crystal & space group & method & result \\
\hline
NaTaN2 & R-3m & LDA & unit cell volume (hexagonal axes) 137.6 Å³; number of atoms in the cell 12 \\
Na2Cd2PBi & Cm & GGA-PBEsol & unit cell volume (Z = 2) 302.2 Å³; volume per atom 25.19 Å³ \\
InAl3P2Sb2 & P-4m2, No. 115 & PET-OMat-S (machine-learned potential) & unit cell volume 213.3 Å³; number of formula units Z 1; volume per atom 26.67 Å³ \\
L12 Pd3Pb & - & r²SCAN & unit cell volume 67.68 Å³; number of formula units Z 1; volume per atom 16.92 Å³ \\
Na4H2O2BrCl & Pm, No. 6 & PET-OMat-S (machine-learned potential) & unit cell volume (Z = 1) 167.0 Å³ \\
PtGeO4 & P2/m, No. 10 & r²SCAN & unit cell volume 60.84 Å³; number of atoms in the cell 6; volume per atom 10.14 Å³ \\
NiPd13Cu18 & Fm-3m, No. 225 & r²SCAN & unit cell volume 1652 Å³; number of formula units Z 4 \\
ordered Sc0.25In0.75N & P-43m, No. 215 & r²SCAN & unit cell volume 122.9 Å³; number of atoms in the cell 8 \\